Simulation summary

As₂MgSr₂ (Ibam)
functional: r2SCAN+rVV10
magnitude of CQ(Mg): 2.35 MHz
highest ν_NQR(Mg): 0.701 MHz
principal EFG component Vzz at the As site: 3.41 ×10²¹ V/m²
EFG asymmetry parameter η at the As site: 0.82
magnitude of CQ(As): 25.7 MHz
highest ν_NQR(As): 14.2 MHz

Na2CeInSe4 (P2/m)
functional: r2SCAN+rVV10
magnetization: 0.054 T
spin polarization at the Fermi level: 83 %

CeN₄Th₃ (Cmmm)
functional: r²SCAN
Ce 5d orbital occupancy per atom: 1.7
DOS-weighted average of E − EF over occupied Ce 5d states: -2.69 eV
Ce 4f orbital occupancy per atom: 1.1
DOS-weighted average of E − EF over occupied Ce 4f states: -0.67 eV
Th 6d orbital occupancy per atom: 1.9
DOS-weighted average of E − EF over occupied Th 6d states: -2.99 eV

Ag₅MgY₆ (Immm)
functional: r²SCAN
formation enthalpy: -0.28 eV per atom

CoGeMnNi (F4̄3m)
functional: r2SCAN+SOC
orbital contribution to the Mn magnetic moment with spins oriented along the a axis: 0.010 Bohr magnetons
orbital contribution to the Co magnetic moment with spins oriented along the a axis: 0.042 Bohr magnetons
orbital contribution to the Ni magnetic moment with spins oriented along the a axis: 0.030 Bohr magnetons

Cs₂Pd₄S₁₇U₆ (P4/mnc)
functional: r²SCAN
barycentre of the filled part of the U 5f band referenced to the valence band edge Ev: -0.97 eV
S 3p orbital occupancy per atom: 4.5
barycentre of the filled part of the S 3p band referenced to the valence band edge Ev: -3.12 eV

BaCoPuS₃ (Cmcm)
functional: r²SCAN
formation enthalpy: -1.79 eV per atom

cubic FeCo(110)/cubic zinc selenide (110) junction
functional: r2SCAN+rVV10
shortest interfacial contact distance: 2.33 Å
interface dipole Δ: 0.827 eV

Mg3Sn2O7 (Cmc21)
functional: r²SCAN
Sn 5s orbital occupancy per atom: 0.6
barycentre of the filled part of the Sn 5s band referenced to the valence band edge Ev: -6.14 eV
Sn 5p orbital occupancy per atom: 0.9
barycentre of the filled part of the Sn 5p band referenced to the valence band edge Ev: -3.52 eV
O 2p orbital occupancy per atom: 5.2
barycentre of the filled part of the O 2p band referenced to the valence band edge Ev: -1.78 eV

BiMnRbTe₃ (P2₁/m)
functional: r2SCAN+rVV10
magnetization M: 0.00 μB/atom

C2/c LaNbO4(010) on I41/amd HfSiO4(110)
functional: r2SCAN+rVV10 with HSE06 band edges
valence band step from HfSiO₄ to LaNbO₄: 0.842 eV
conduction band step from HfSiO₄ to LaNbO₄: -1.19 eV

AsCF₅N₂OSe₂ (P2₁/c), same cell size and shape as CAsF₅N₂OS₂
functional: r2SCAN+D3(BJ)
calculated minimum direct band gap: 2.385 eV

A15 CoV₃, uniaxial [110] strain of +2%
functional: PBEsol
E(ε) − E(0): 4.152 meV per atom
σ_uniaxial (tensile > 0): 5.467 GPa

GaLaO₆W (Pmmn)
functional: r²SCAN
crystallographic density Dx: 7.07 g/cm³
signed distance to the hull of all other phases (positive above): 48 meV per atom
cohesive energy Ec: 6.26 eV per atom

wurtzite-stannite Cu₂S₄SnZn, Zn_Sn, defect formation energy minimized over growth conditions
functional: r2SCAN with HSE06 band edges
defect formation energy ΔHD,q (q = 0, EF = EV): 2.14 eV
defect formation energy ΔHD,q (q = -1, EF = EV): 2.23 eV
defect formation energy ΔHD,q (q = -2, EF = EV): 2.63 eV

Ag₃Na₃Sb₂ (R3̄m), ε = +2% along [0001], all other strain components zero
functional: PBEsol
minimum optical phonon frequency ω_min at the Γ point (imaginary modes negative): 42.50 cm-1

rock-salt CZr (Fm3̄m)
functional: rev-vdW-DF2
polycrystalline Poisson's ratio ν (Hill average): 0.210
longitudinal wave speed cL in a polycrystal: 8.318 km s⁻¹
vt (polycrystal): 5.039 km s⁻¹
elastic Debye temperature θD: 707.2 K
measured: Poisson's ratio 0.196 (cubic, polycrystal, 293 K), longitudinal speed of sound 8.24 km/s (298 K), Debye temperature 649 K (calorimetric, per gram-atom of alloy, low-temperature heat capacity)

CdP₂Pb (P4̄m2)
functional: BLYP
V/N: 30.1 A^3/atom

BeRbRhSe₃ (Cmcm)
functional: r²SCAN
average Bader volume of Rb: 27.7 Å^3
average Bader volume of Be: 2.3 Å^3
average Bader volume of Rh: 15.7 Å^3
average Bader volume of Se: 31.3 Å^3

La₄NO₃ (Cmmm)
functional: r²SCAN
bare plasma frequency ωpl: 5.32 eV
Fermi-surface rms average of vF: 7.16 ×10⁵ m/s
λ × ρ0: 13.0 ×10⁻¹⁶ Ω m²
minimum plasma frequency: 5.11 eV
ħω_p (max): 5.54 eV
figure of merit ρλ along the optimal transport axis: 12.3 ×10⁻¹⁶ Ω m²

perovskite F₃RbV
functional: r2SCAN+U
remark: without LO-TO splitting
highest-frequency Γ mode without LO–TO splitting: 436 cm-1

CaO (Pm-3m), at 2 GPa
functional: PBEsol
calculated E_gap: 2.67 eV
measured: CaO (Fm-3m) at ambient pressure: band gap 6.9 eV (direct, optical)

Ge₂LaPd (Cmcm)
functional: r²SCAN
ΔSC: 0.12 meV
London penetration depth λL: 55 nm
coherence length in the superconducting state: 800 nm
electronic specific heat coefficient γ including electron-phonon enhancement: 4.7 mJ/(K² mol of formula units)
N(EF) for both spins: 0.34 per eV per atom
Drude plasma energy: 4.4 eV

BaO₄SnSr (Cmcm)
functional: r²SCAN
remark: has imaginary modes; without LO-TO splitting
highest-frequency Γ mode without LO–TO splitting: 752 cm-1

AsIrLa (I4₁md)
functional: r²SCAN
shear modulus: 35.5 GPa
Young's modulus E: 97.3 GPa
transverse contraction ratio: 0.37
crystallographic density Dx: 10.1 g/cm³
B: 122 GPa
universal anisotropy index A^U: 0.15

Ba3Sr3Sb2N2 (P63/mmc), Pr on Sr's site
functional: HSE06
remark: 4f levels left out
trap level Et − Ev (+/0): 1.30 eV
trap depth Ec − Et (+/0): 0.05 eV

GeSe₅Y₅ (C2/m)
functional: r2SCAN+rVV10
average Y Bader charge: 1.83 e
average Ge Bader charge: -2.12 e
average Se Bader charge: -1.41 e

C14 Mn₂Ta
functional: HSE06
Ta spin moment: 0.15 Bohr magnetons
Mn spin moment: 3.88 Bohr magnetons

enargite-type copper selenophosphate (010)/cubic cadmium fluoride (111) junction
functional: r2SCAN+rVV10
W_sep: 0.529 J/m^2
shortest interfacial contact distance: 2.17 Å
interface dipole Δ: 0.0397 eV

AlHF2 (C2/c)
functional: HSE06
calculated E_gap: 7.51 eV

Hg₃S₂Te₂Zn (Pmm2), biaxially strained by -2.4% in the (001) plane
functional: PET-OMat-S+D3(BJ) (machine-learned potential)
remark: without LO-TO splitting
highest-frequency Γ mode without LO–TO splitting: 262 cm-1

ZnIn2O4 (Pnma), at 300 K
functional: r²SCAN
median group velocity of heat-carrying phonons along the direction of lowest thermal conductivity: 1.7 km s⁻¹
median heat-carrier lifetime in the least thermally conductive direction: 13 ps